DFT results

According to r²SCAN+rVV10, He2NiO2 [R-3m] has a total spin moment of 0.00 μB/formula unit.
At the r²SCAN+rVV10 level, chalcopyrite MnSiP$_{2}$ shows a total spin moment of 0.00 μB/formula unit.
According to r2SCAN, intermetallic Mn$_{3}$Fe$_{3}$Ga$_{2}$ [P$\bar{4}$m2, #115] has a total spin moment of 7.35 μB/formula unit.
According to WC, RbCoGaF6 [P-31m] (remark: another spin order may be lower) has a total spin moment of 3.26 μB/formula unit.
At the rev-vdW-DF2 level, ThGeTe$_{4}$ [Cmc2$_{1}$, #36] shows a total spin moment of 0.00 μB/formula unit.
According to r2SCAN, CoAl6 [Cmcm] has a total spin moment of 0.00 μB/formula unit.
According to HSE06, tetragonal SnCaN2 [I4_1/amd] has a total spin moment of 0.00 μB/formula unit.
According to PBEsol, EuAu [Cmcm] has a total spin moment of 7.12 μB/formula unit.